Computed values

Fe3Al (Fm-3m, no. 225) by DFT (PBE) -> magnetic moment 6.50 μB per formula unit
BiSc15W16N48 (R3, no. 146) by r2SCANh -> magnetic moment 0.00 μB per formula unit
TiNi4Pt5 (P4/mmm) by WC (remark: doubtful; another spin order may be lower) -> magnetic moment 2.67 μB/formula unit
YCuP2 (P4/nmm, no. 129) by r2SCAN meta-GGA -> magnetic moment per formula unit 0.00 μB
YIrAl (Pnma) by r2SCAN meta-GGA -> total spin moment 0.00 μB per formula unit
NO2Cl (Cmc2_1, no. 36) by r2SCAN+D4 -> magnetic moment per formula unit 0.00 μB
Ca2MnAsO6 (P21/m) by r2SCAN+U -> total magnetic moment per formula unit 0.00 μB
WRe6C3N (P63mc) by r2SCAN meta-GGA -> magnetic moment 0.00 μB per formula unit
chalcopyrite MgSnAs2 by r2SCAN+rVV10 -> magnetic moment 0.00 μB per formula unit
Cs2LiInBi2 (Ibam, no. 72) by DFT (PBE) -> total spin moment 0.00 μB/formula unit
RbKMn2F10 (Pmc2_1, no. 26) by r2SCAN meta-GGA (remark: another spin order may be lower) -> magnetic moment 6.01 μB per formula unit
Na3MnH6 (R-3, no. 148) by vdW-DF-cx (remark: another spin order may be lower) -> magnetic moment 2.0 μB per formula unit